DFT results

ScHf3C4 (space group P21/m) by DFT-r2SCAN -> volume of the unit cell 823.0 Å³, number of atoms in the cell 64
Mg10GdY (space group C2/m) by DFT-HSE06 -> cell volume 594.2 Å³, number of formula units Z 2
Mn2Fe6O11 (space group P2) by r2SCAN+rVV10 -> cell volume 196.1 Å³, number of atoms in the cell 19
Sr3Au2O4 (space group P-1) by DFT-r2SCAN -> unit cell volume 178.5 Å³, number of formula units Z 1
TlNbS3 (space group P21/c) by r2SCAN+rVV10 -> conventional cell volume (Z = 4) 458.2 Å³
Ta3Bi4 (space group I4/mmm) by MACE-MPA-0 (machine-learned potential) -> cell volume V (14 atoms) 373.5 Å³
SrMgCdH6 (space group P312) by DFT-r2SCAN -> unit cell volume 122.0 Å³, number of formula units Z 1, volume per atom 13.55 Å³
La2TiCo16 (space group R3m) by DFT-PBE -> conventional cell volume (hexagonal axes) 756.4 Å³, number of atoms in the cell 57
CdZn2O3 (space group P63mc) by DFT-PBE -> volume of the unit cell 166.2 Å³, number of formula units Z 2
NiFe2F8 (space group C2) by r2SCAN+U -> unit cell volume (44 atoms) 608.5 Å³
Co2PdPtNi5 (space group Cm) by DFT-PBEsol -> unit-cell volume 206.9 Å³, number of atoms in the cell 18
ScAgCuCd (space group F-43m) by BEEF-vdW -> volume of the unit cell (Z = 4) 296.8 Å³
wolframite-type MgWO4 (space group P2/c) by r2SCAN+rVV10 -> unit cell volume 129.8 Å³, number of formula units Z 2
AgCu2Sb4 (space group R-3m) by r2SCAN+SOC -> cell volume (hexagonal axes) 472.8 Å³, number of formula units Z 3
marcasite-type OsAs2 by DFT-PBEsol -> cell volume V 101.4 Å³, number of atoms in the cell 6
Mg2Hg3O5 (space group Imm2) by DFT-PBEsol -> volume of the conventional unit cell 293.3 Å³, number of formula units Z 2
ordered CdSe0.25S0.25Te0.5 (space group Aem2) by WC -> unit cell volume (32 atoms) 967.2 Å³
Sn5Ge2Si3 (space group R3m) by DFT-PBEsol -> unit cell volume (hexagonal axes) 828.0 Å³, number of formula units Z 3, volume per atom 27.60 Å³
La2CoAlO6 (space group R-3) by r2SCAN+U -> conventional cell volume (hexagonal axes) 327.9 Å³, number of formula units Z 3, volume per atom 10.93 Å³
Ac2NF (space group R-3m) by DFT-r2SCAN -> cell volume (hexagonal axes, 12 atoms) 251.4 Å³, volume per atom 20.95 Å³
Sr2Cu3NbO6 (space group P63/mcm) by DFT-r2SCAN -> unit-cell volume (24 atoms) 383.8 Å³
TiRhGa (space group P63/mmc) by r2SCAN+rVV10 -> cell volume (Z = 2) 86.40 Å³
Cd3AsCl3 (space group Pm) by DFT-PBEsol -> volume of the unit cell (Z = 1) 220.5 Å³
Tb5YN4 (space group P-3m1) by DFT-r2SCAN -> conventional cell volume (10 atoms) 185.1 Å³